Calculated properties

Task: estimate the DFT (r2SCAN) result for YSc2SnC in P4/mmm.
Answer: CIELAB lightness L* 72, CIELAB a* (+ red, − green) 0.00, b* (CIELAB color) 3 and CIELAB chroma C* 3

Task: estimate the DFT (r2SCAN) result for La5Mg4Zn4 in I4/m.
Answer: CIELAB lightness L* 83, CIELAB a* (+ red, − green) -2, b* (CIELAB color) 4 and CIELAB chroma C* 4

Task: estimate the DFT (r2SCAN) result for CaCu2Al3 in P6/mmm.
Answer: CIELAB lightness L* 84, CIELAB a* (+ red, − green) 0.00, b* (CIELAB color) 2 and CIELAB chroma C* 2

Q: What does DFT (r2SCAN) give for VP (vanadium monophosphide) in Pnma?
A: The CIELAB lightness L* is 74, the CIELAB a* (+ red, − green) is 3, the b* (CIELAB color) is 7 and the CIELAB chroma C* is 7.

Task: estimate the DFT (r2SCAN) result for Cu2ZnSnSe3S in Cm.
Answer: CIELAB lightness L* 58, CIELAB a* (+ red, − green) -3, b* (CIELAB color) 2 and CIELAB chroma C* 4

Q: What does DFT (r2SCAN) give for TaNbIrPt in Pmmm?
A: The CIELAB lightness L* is 80, the CIELAB a* (+ red, − green) is -1, the b* (CIELAB color) is -2 and the CIELAB chroma C* is 2.

Q: What does DFT (r2SCAN) give for Y2Ni3Ge in P63/mmc?
A: The CIELAB lightness L* is 79, the CIELAB a* (+ red, − green) is 1, the b* (CIELAB color) is 0.00 and the CIELAB chroma C* is 1.

Q: What does DFT (r2SCAN) give for InTa5S8 in C2/m?
A: The CIELAB lightness L* is 67, the CIELAB a* (+ red, − green) is 2, the b* (CIELAB color) is 1 and the CIELAB chroma C* is 2.

Task: estimate the DFT (r2SCAN) result for La8Zn2Sn in C2/m.
Answer: CIELAB lightness L* 84, CIELAB a* (+ red, − green) 0.00, b* (CIELAB color) 2 and CIELAB chroma C* 2

Task: estimate the DFT (r2SCAN) result for Zr6IrSn2 in P-62m.
Answer: CIELAB lightness L* 76, CIELAB a* (+ red, − green) 2, b* (CIELAB color) 3 and CIELAB chroma C* 3

Task: estimate the DFT (r2SCAN) result for Sr2ZnGa3Ge4 in P-4m2.
Answer: CIELAB lightness L* 80, CIELAB a* (+ red, − green) 2, b* (CIELAB color) -3 and CIELAB chroma C* 4

Q: What does DFT (r2SCAN) give for Mn6FeRu in Cmmm?
A: The CIELAB lightness L* is 81, the CIELAB a* (+ red, − green) is -2, the b* (CIELAB color) is 2 and the CIELAB chroma C* is 3.

Q: What does r2SCAN+rVV10 give for La2Ga2Se in R-3m?
A: The CIELAB lightness L* is 73, the CIELAB a* (+ red, − green) is 1, the b* (CIELAB color) is 6 and the CIELAB chroma C* is 6.

Q: What does DFT (r2SCAN) give for Sc5P4S in I4/m?
A: The CIELAB lightness L* is 68, the CIELAB a* (+ red, − green) is -2, the b* (CIELAB color) is 0.00 and the CIELAB chroma C* is 2.

Task: estimate the DFT (r2SCAN) result for TmCuPb in P63mc.
Answer: CIELAB lightness L* 80, CIELAB a* (+ red, − green) -1, b* (CIELAB color) 6 and CIELAB chroma C* 6

Q: What does DFT (r2SCAN) give for SrCu4Al6 in P-6m2?
A: The CIELAB lightness L* is 84, the CIELAB a* (+ red, − green) is 2, the b* (CIELAB color) is 0.00 and the CIELAB chroma C* is 2.